First-principles data

NbIrCoAl [F-43m] by MN12-SX -> highest spin moment of any atom 1.874 Bohr magnetons
cubic manganese hexafluorozirconate, -1% biaxial strain parallel to (001) by optB88-vdW+SOC -> highest spin moment of any atom 4.565 Bohr magnetons, maximum absolute m_orb over all atomic sites 0.002 Bohr magnetons
As1 Bi1 Co1 O5 [P-1, No. 2] by r2SCAN+rVV10 -> highest spin moment of any atom 2.623 Bohr magnetons
La1 Mn1 O6 Sb1 [P312, No. 149], (10-10) biaxial strain, ε_∥ = -3%, ε_⊥ = 0 by DFT-PBEsol -> highest spin moment of any atom 2.464 Bohr magnetons, strain energy per atom 25.12 meV/atom, direction-averaged in-plane stress σ_ip (positive for tension) -10.88 GPa
In1 Mn2 O7 Y1 [Imma, No. 74] by BLYP -> highest spin moment of any atom 2.690 Bohr magnetons
Mn2SCl2 [C2/m] by PBEsol+SOC -> highest spin moment of any atom 4.275 Bohr magnetons, maximum absolute m_orb over all atomic sites 0.004 Bohr magnetons
Br2 Dy1 H1 [P63/mmc, No. 194] by DFT (LDA) -> highest spin moment of any atom 4.860 Bohr magnetons
Mg2 Mn5 Se2 Te5 [R3m, No. 160] by DFT-r2SCAN (remark: not the ground state) -> highest spin moment of any atom 4.624 Bohr magnetons
Cr1 Fr1 Se2 [R-3m, No. 166], (11-20) slab, 3.9 Å thick film by r2SCAN+SOC -> highest spin moment of any atom 3.254 Bohr magnetons, maximum absolute m_orb over all atomic sites 0.005 Bohr magnetons
Au1 Sb2 U1 [P4/nmm, No. 129], +1% biaxial strain parallel to (001) by DFT-HSE06 (remark: doubtful: the result may have an error that comes from the set-up or the analysis) -> highest spin moment of any atom 2.265 Bohr magnetons
Mn1 S2 Zn1 [P3m1, No. 156], collinear AFM, moments changing sign from one (10-11) plane to the next by DFT-HSE06 -> highest spin moment of any atom 4.419 Bohr magnetons
Li2 O3 U1 [C2/m, No. 12] by PBEsol+U+SOC -> highest spin moment of any atom 1.632 Bohr magnetons, maximum absolute m_orb over all atomic sites 2.689 Bohr magnetons